Computed values

Crystal; Symmetry; Theory; Heat of formation [eV/atom]
CsNa₅Se₃; Cmcm; r2SCAN+rVV10; -1.24
TaVCr; Imma; r²SCAN; -0.10
C₁₆H₁₆; P4̄n2; r2SCAN+rVV10; -0.01
Tl₂HgUCl₆; P1; r2SCAN+U; -1.51
Na₂MgSnBr₆; R3; r2SCAN+SOC; -1.55
InSb₁₅Br₄₈; Cm; HSE06+D3; -0.62
CsHoMgCl₆; P312; r2SCAN+rVV10; -2.48
RbTlCaF4; I4mm; r²SCAN; -3.15